First-principles data

compound; symmetry; method; result
TlMoF4; C2/c, monoclinic; r²SCAN+U; "main component V_zz of the EFG tensor at Tl -7.96 ×10²¹ V/m²; η_Q(Tl) 0.73; main component V_zz of the EFG tensor at Mo -8.22 ×10²¹ V/m²; η_Q(Mo) 0.05; abs(C_Q) for Mo 4.37 MHz; highest ν_NQR(Mo) 1.31 MHz"
Y2ScSn2; P4/mbm, tetragonal; DFT (r2SCAN); "main component V_zz of the EFG tensor at Sn 14.8 ×10²¹ V/m²; η_Q(Sn) 0.01"
La2Y2Co; C2/m, monoclinic; DFT (r2SCAN); "main component V_zz of the EFG tensor at Co 2.06 ×10²¹ V/m²; η_Q(Co) 0.98; abs(C_Q) for Co 20.9 MHz; highest ν_NQR(Co) 4.01 MHz"
Cs2PbUS4; P2/m; r²SCAN+rVV10; "main component V_zz of the EFG tensor at Pb 1.69 ×10²¹ V/m²; η_Q(Pb) 0.03"
NaLuS2; R-3m, rhombohedral; DFT (r2SCAN); "main component V_zz of the EFG tensor at Na -0.20 ×10²¹ V/m²; η_Q(Na) 0.00; abs(C_Q) for Na 0.513 MHz; highest ν_NQR(Na) 0.256 MHz; main component V_zz of the EFG tensor at Lu 2.57 ×10²¹ V/m²; η_Q(Lu) 0.00"
Sc5HfZr2; Pbam, orthorhombic; DFT (r2SCAN); "main component V_zz of the EFG tensor at Hf -2.41 ×10²¹ V/m²; η_Q(Hf) 0.54; abs(C_Q) for Hf 196 MHz; highest ν_NQR(Hf) 40.7 MHz; main component V_zz of the EFG tensor at Zr 1.98 ×10²¹ V/m²; η_Q(Zr) 0.17"
Ca2Pd2P; C2/c, monoclinic; DFT (r2SCAN); "main component V_zz of the EFG tensor at Ca 2.19 ×10²¹ V/m²; η_Q(Ca) 0.95; abs(C_Q) for Ca 2.16 MHz; highest ν_NQR(Ca) 0.418 MHz; main component V_zz of the EFG tensor at P 4.51 ×10²¹ V/m²; η_Q(P) 0.15"
C15H6F4INO; P21, monoclinic; r²SCAN+rVV10; "main component V_zz of the EFG tensor at O 18.4 ×10²¹ V/m²; η_Q(O) 0.79; abs(C_Q) for O 11.4 MHz; highest ν_NQR(O) 3.11 MHz; main component V_zz of the EFG tensor at N -7.21 ×10²¹ V/m²; η_Q(N) 0.27"